First-principles data

We ran r2SCAN+SOC on Ir2In2B (space group Immm, orthorhombic) (remark: doubtful: it includes the strain energy of another functional's geometry) and found that its formation energy is -0.26 eV per atom.
When Zr2Cu3AuAl2 (space group P3m1, trigonal) is calculated with r²SCAN, the formation energy is -0.45 eV per atom.
When Sr2PuVO6 (space group P21/c, monoclinic) is calculated with r2SCAN+U, the formation energy is -3.12 eV per atom.
When Mg2Hg5Se2Te5 (space group R3m, rhombohedral) is calculated with PET-OMat-S (machine-learned potential), the formation energy is -0.40 eV per atom.
When LiMnCl3 (space group C2/m, monoclinic) is calculated with r2SCAN+U+rVV10, the formation energy is -1.79 eV per atom.
When Hf4CoPd5Sn4 (space group P-42m, tetragonal) is calculated with GGA-PBEsol, the formation energy is -0.62 eV per atom.
We ran r²SCAN on FeGe3 (space group P-1) and found that its formation energy is 0.25 eV per atom.
We ran r2SCAN+rVV10 on BiMg3Al5Te9 (space group P1) and found that its formation energy is -0.61 eV per atom.
We ran r2SCAN+D3(BJ)-ATM on zinc germanate (Zn2GeO4) (space group I-42m, tetragonal) (remark: doubtful: it includes the strain energy of another functional's geometry) and found that its formation energy is -1.71 eV per atom.
We ran GGA-PBEsol on EuSb2O4I (space group P4/mmm, tetragonal) and found that its formation energy is -1.82 eV per atom.
When Mg3Y2Au4 (space group P-3m1, trigonal) is calculated with MS0 (remark: doubtful: it includes the strain energy of another functional's geometry), the formation energy is -0.78 eV per atom.
When LuRhAu2 (space group P4/mmm) is calculated with GGA-PBEsol, the formation energy is -0.72 eV per atom.
When NiPu2HfS5 (space group Cmc21, orthorhombic) is calculated with r²SCAN, the formation energy is -1.80 eV per atom.
We ran SevenNet-0 (machine-learned potential) on CdPb3S3Se (space group R3m, rhombohedral) and found that its formation energy is -0.48 eV per atom.
We ran r2SCAN+rVV10 on Tl3La2PuTe6 (space group C2/m, monoclinic) and found that its formation energy is -1.23 eV per atom.
We ran r²SCAN on Nb2W2C3 (space group Imm2, orthorhombic) and found that its formation energy is -0.29 eV per atom.